[r²SCAN+D3(BJ)] ZrGeSeTe3 (Cmc21): cell volume per atom = 29.1 Å3/atom
[HSEsol] B1 lithium chloride: C33 = 65.0 GPa, C44 = 27.2 GPa, C66 = 27.2 GPa; vs experimental value: C44 24.6 GPa (rock-salt, single crystal, 298 K)